First-principles data

Crystal  Space group  Functional  Result
URe4B4  P42/nmc  r2SCAN  cell volume V (18 atoms) 215.6 Å³; volume per atom 11.98 Å³
Al4Ge3O12  P21212  r2SCANh  cell volume V (Z = 2) 366.7 Å³
Sn3GeSi  R3m  LDA  cell volume V (hexagonal axes, 30 atoms) 862.3 Å³
Pd  Fm-3m  LAK  cell volume V 65.42 Å³; number of atoms in the cell 4
In5P2As2Sb  I-4m2  LDA  cell volume V 550.8 Å³; number of atoms in the cell 20
Ba2GaO4  I4/mmm  SCAN+rVV10  cell volume V (Z = 2) 211.3 Å³; volume per atom 15.09 Å³
Zr2Ta2SiGe  Cmcm  HSE06  cell volume V 439.3 Å³; number of formula units Z 4
ZrTiO4  P21  PBE+U  cell volume V (12 atoms) 133.1 Å³